Simulation summary

formula & space group & method & result \\
\hline
MgV2Si21O48 & C2 & r2SCAN+rVV10 & volume of the unit cell 1820 Å³; number of atoms in the cell 144; volume per atom 12.64 Å³ \\
ZrO2 & P42/nmc & MACE-MPA-0 (machine-learned potential) & conventional cell volume 70.58 Å³; number of formula units Z 2; volume per atom 11.76 Å³ \\
calcium metagermanate perovskite & Pnma, No. 62 & rigid-ion Morse (force field) & volume of the conventional unit cell 209.5 Å³; number of atoms in the cell 20; volume per atom 10.47 Å³ \\
monoclinic RuSb3O7 & C2, No. 5 & r2SCAN & volume of the unit cell 596.6 Å³; number of atoms in the cell 44 \\
monoclinic Sc2In2Al3N7 & Cm, No. 8 & r2SCAN & cell volume V 295.8 Å³; number of atoms in the cell 28 \\
monoclinic Ba3LaZr2Ti2N8 & C2/m, No. 12 & r2SCAN+rVV10 & volume of the conventional unit cell 1048 Å³; number of atoms in the cell 64 \\
tetragonal CaCu12 & I4/mmm, No. 139 & r2SCAN & unit cell volume 337.5 Å³; number of formula units Z 2; volume per atom 12.98 Å³ \\
hexagonal TaAl & P-6m2, No. 187 & PBEsol & conventional cell volume (2 atoms) 33.59 Å³ \\